Simulation summary

compound, space group, case, theory, remark, result
rhombohedral Ho-Co-Ni compound Ho2Co15Ni2, "R-3m, #166", -, DFT-r2SCAN, 4f moments left out, largest atomic magnetic moment 1.90 Bohr magnetons; μ_0M_s 1.30 T; unsigned degree of spin polarisation at EF 65 %; energetic preference for ferromagnetism over the lowest-lying alternative ordering 137 meV per magnetic atom
trigonal GaSiPS, "P3m1, #156", -, r²SCAN+rVV10, -, "u_rms,∥c(S, 298 K) 0.120 Å; rms vibrational amplitude of sulfur in a direction perpendicular to c at 298 K 0.089 Å"
orthorhombic BaNdAgTe2Se, "Cmcm, #63", -, r²SCAN+rVV10, 4f levels left out, calculated Eg (direct) 1.51 eV; calculated band gap including spin-orbit coupling 0.87 eV; calculated lowest direct energy gap with spin–orbit effects 1.31 eV
tetragonal Y-Pd-Ag compound Y2PdAg, "P4/mmm, #123", -2% biaxial strain in the (110) plane, PET-OMat-S (machine-learned potential), -, cell volume per atom 22.5 Å3/atom